DFT results

[r2SCAN meta-GGA] La3Pd8Ag (R3m): reflectance (λ = 450 nm) = 51 %, reflectance (λ = 550 nm) = 51 %, reflectance (λ = 633 nm) = 53 %, reflectance (λ = 650 nm) = 54 %
[r2SCAN meta-GGA] LaNbRu (P4/nmm): reflectance (λ = 450 nm) = 52 %, reflectance (λ = 550 nm) = 54 %, reflectance (λ = 633 nm) = 55 %, reflectance (λ = 650 nm) = 55 %
[r2SCAN meta-GGA] V4WMo5 (P4/mmm): reflectance (λ = 450 nm) = 56 %, reflectance (λ = 550 nm) = 59 %, reflectance (λ = 633 nm) = 60 %, reflectance (λ = 650 nm) = 60 %
[r2SCAN meta-GGA] Mg5In8Sn (I-4): reflectance (λ = 450 nm) = 80 %, reflectance (λ = 550 nm) = 79 %, reflectance (λ = 633 nm) = 80 %, reflectance (λ = 650 nm) = 80 %
[r2SCAN meta-GGA] GaAuV2 (P4/nmm, tetragonal): reflectance (λ = 450 nm) = 55 %, reflectance (λ = 550 nm) = 53 %, reflectance (λ = 633 nm) = 49 %, reflectance (λ = 650 nm) = 49 %
[r2SCAN meta-GGA] AuPt2Sr4 (R-3m, rhombohedral): reflectance (λ = 450 nm) = 43 %, reflectance (λ = 550 nm) = 32 %, reflectance (λ = 633 nm) = 33 %, reflectance (λ = 650 nm) = 38 %
[r2SCAN meta-GGA] Sc2CrB6 (Pbam): reflectance (λ = 450 nm) = 46 %, reflectance (λ = 550 nm) = 45 %, reflectance (λ = 633 nm) = 46 %, reflectance (λ = 650 nm) = 46 %
[r2SCAN meta-GGA] CuMgSi2As4 (I-4, tetragonal): reflectance (λ = 450 nm) = 38 %, reflectance (λ = 550 nm) = 31 %, reflectance (λ = 633 nm) = 25 %, reflectance (λ = 650 nm) = 24 %